| Formula | Space group | Method | Remark | Result |
|---|---|---|---|---|
| Ga5Al2As4Sb3 | R3m | SevenNet-0 (machine-learned potential) | - | cell volume V (hexagonal axes) 1104 Å³; number of atoms in the cell 42 |
| VZrCN | R3m | TPSS | - | cell volume V (hexagonal axes, Z = 3) 128.1 Å³ |
| BaV2F6 | P-31m | SevenNet-l3i5 (machine-learned potential) | not the ground state | cell volume V 155.5 Å³; number of formula units Z 1 |
| InB3N4 | Cm | MS1 | - | cell volume V (Z = 2) 166.9 Å³ |
| Rb2SiAs2 | Ibam | r²SCAN | - | cell volume V (Z = 4) 650.6 Å³ |
| AgIO3 | Pca21 | rev-vdW-DF2 | - | cell volume V 614.8 Å³; number of atoms in the cell 40 |
| GaF3 | R-3m | PET-MAD-S 1.6 (machine-learned potential) | - | cell volume V (hexagonal axes, Z = 3) 159.2 Å³ |
| AlB5N6 | P31m | PBEsol | - | cell volume V 78.62 Å³; number of formula units Z 1; volume per atom 6.552 Å³ |